Task: estimate the PBEsol+DMFT result for Nb4AuC2S (P-6m2, hexagonal).
Answer: linear specific heat coefficient γ 8.576 mJ/(mol K²)

Q: What does PBEsol+DMFT give for HfNbSeSTe2 (P3m1, trigonal) (superlattice period 1 + 1)?
A: The linear specific heat coefficient γ is 13.056 mJ/(mol K²).

Task: estimate the PBEsol+DMFT result for SrRhNiSb2(100) (P4/nmm, tetragonal) (4.5 Å slab).
Answer: linear specific heat coefficient γ 13.430 mJ/(mol K²)

Task: estimate the PBEsol+DMFT result for VPtGa (Cmcm, orthorhombic) (uniaxially strained by -3% along [010]).
Answer: linear specific heat coefficient γ 15.615 mJ/(mol K²)

Task: estimate the PBEsol+DMFT result for IrCo8 (I4/mmm).
Answer: linear specific heat coefficient γ 86.967 mJ/(mol K²)

Q: What does PBEsol+DMFT give for Nb8Re (I4/mmm)?
A: The linear specific heat coefficient γ is 27.900 mJ/(mol K²).

Q: What does PBEsol+DMFT give for Mg2Co4As3P (Amm2)?
A: The linear specific heat coefficient γ is 29.18 mJ/(mol K²).

Q: What does PBEsol+DMFT give for Nb3CoSb (P21/m, monoclinic)?
A: The linear specific heat coefficient γ is 11.825 mJ/(mol K²).

Task: estimate the PBEsol+DMFT result for W2TiS2Se4 (P3m1, trigonal) (uniaxially strained by -3.6% along [11-20]).
Answer: linear specific heat coefficient γ 2.718 mJ/(mol K²)

Task: estimate the PBEsol+DMFT result for CrMn5 (Amm2).
Answer: linear specific heat coefficient γ 31.674 mJ/(mol K²)

Q: What does PBEsol+DMFT give for Fe2WCSn (P4/mmm, tetragonal) (+1% (001) biaxial strain)?
A: The linear specific heat coefficient γ is 117.05 mJ/(mol K²).

Q: What does PBEsol+DMFT give for Mn2Al2Ge (P-3m1, trigonal)?
A: The linear specific heat coefficient γ is 87.80 mJ/(mol K²).

Task: estimate the PBEsol+DMFT result for VWB2 (Amm2, orthorhombic).
Answer: linear specific heat coefficient γ 5.088 mJ/(mol K²)

Task: estimate the PBEsol+DMFT result for Rh2AgGe (P4/mmm, tetragonal) (P4/mmm-type order, 33% pairs of dissimilar atoms).
Answer: linear specific heat coefficient γ 5.184 mJ/(mol K²)

Q: What does PBEsol+DMFT give for L12 TiPd3 (Pm-3m) (-3% biaxial strain in the (111) plane)?
A: The linear specific heat coefficient γ is 3.664 mJ/(mol K²).

Task: estimate the PBEsol+DMFT result for Nb4Ir (I4/m, tetragonal).
Answer: linear specific heat coefficient γ 7.370 mJ/(mol K²)